| formula | space group | method | result |
|---|---|---|---|
| SnSi2Ge3 | Cc | r2SCAN | cell volume (24 atoms) 563.3 Å³ |
| Bi2OS2 | P4/nmm | PBE | cell volume (10 atoms) 225.6 Å³ |
| Nb3B | Cmcm | r2SCAN | cell volume 240.8 Å³; number of atoms in the cell 16 |
| AgNCO | P-1 | PBEsol+D3(BJ) | cell volume (16 atoms) 223.8 Å³ |
| SnPbSi6 | P-42m | r2SCAN | cell volume (Z = 1) 190.5 Å³ |
| KZnAs | P6_3/mmc | r2SCAN+rVV10 | cell volume (6 atoms) 154.1 Å³; volume per atom 25.69 Å³ |
| Nb2ZnGa5 | Cmmm | PET-MAD-S 1.6 (machine-learned potential) | cell volume (16 atoms) 249.0 Å³; volume per atom 15.56 Å³ |
| Ba2IrNiZn6 | R-3m | PBEsol | cell volume (hexagonal axes, Z = 3) 625.0 Å³; volume per atom 20.83 Å³ |
| LaYCrO6 | P-1 | r2SCAN | cell volume (Z = 4) 483.5 Å³ |
| La3Co4Si4 | Immm | PBE | cell volume (Z = 2) 399.5 Å³; volume per atom 18.16 Å³ |
| β-PbO2 | P42/mnm | PBEsol | cell volume (Z = 2) 85.29 Å³; volume per atom 14.22 Å³ |
| ZrSnS4 | P2/m | PBE+D3(BJ) | cell volume (Z = 1) 133.8 Å³; volume per atom 22.29 Å³ |
| AlCoRhNi | Pmmm | PET-OMat-S (machine-learned potential) | cell volume (Z = 1) 49.31 Å³; volume per atom 12.33 Å³ |
| cubic Laves phase CaAl2 | - | r2SCAN | cell volume (Z = 8) 507.6 Å³ |
| HfV2H4 | I4_1/a | PBE | cell volume (28 atoms) 231.2 Å³ |
| WAl2Cu | P4/mmm | SG4 | cell volume (4 atoms) 56.32 Å³; volume per atom 14.08 Å³ |